First-principles data

Formula  Space group  Method  Result
Cs2Ca2PSb  P4mm  HSE06  unit-cell volume 236.4 Å³; number of formula units Z 1
triclinic V<sub>2</sub>GaO<sub>5</sub>  P-1  r2SCAN+U  volume of the conventional unit cell (48 atoms) 492.5 Å³
rhombohedral silver bismuth disulfide  R-3m  PBE  unit cell volume (hexagonal axes) 270.7 Å³; number of formula units Z 3
TiRh3Ge2  P63/mmc  r²SCAN  unit cell volume (12 atoms) 173.6 Å³
monoclinic Bi<sub>3</sub>La<sub>6</sub>PTe<sub>2</sub>  C2/m  r²SCAN  unit-cell volume (Z = 2) 826.7 Å³
tetragonal AlTa<sub>2</sub>Ti  P4/mmm  PBEsol  cell volume (Z = 1) 66.51 Å³
tetragonal CuNiTi  I4mm  r2SCAN-L  unit cell volume (Z = 2) 76.88 Å³
orthorhombic Al<sub>2</sub>PtCo<sub>2</sub>IrMn<sub>2</sub>  Imma  SevenNet-l3i5 (machine-learned potential)  unit cell volume (Z = 4) 426.4 Å³
MgHf2CoNi2Sb3  Pnma  r²SCAN  unit cell volume (Z = 4) 643.3 Å³; volume per atom 17.87 Å³
hexagonal bismuth telluride chloride  P6<sub>3</sub>mc  optB88-vdW  cell volume 201.4 Å³; number of formula units Z 2
tetragonal Sr<sub>2</sub>LiNS  P4/mmm  LDA  unit cell volume 98.15 Å³; number of formula units Z 1
orthorhombic MoTaTe<sub>3</sub>I  Pmna  r2SCAN+rVV10  unit cell volume 642.0 Å³; number of atoms in the cell 24